First-principles data

We ran rMS-RPBEl on hexagonal Re₃N (P6̄m2, #187) and found that its mean atomic volume is 12.2 Å^3/atom. When Pb5SnS6 (C2/m) is calculated with r2SCAN+rVV10, the mean atomic volume is 25.9 Å^3/atom. When Ti4ZnCoN2 (Amm2) (+1.2% biaxial strain in the (010) plane) is calculated with HSE06 hybrid DFT, the mean atomic volume is 12.1 Å^3/atom. When monoclinic IrAlLi₂O₄ (P2/m, #10) ((100)-plane biaxial strain: +1%) is calculated with MACE-MPA-0 (machine-learned potential), the mean atomic volume is 9.2 Å^3/atom.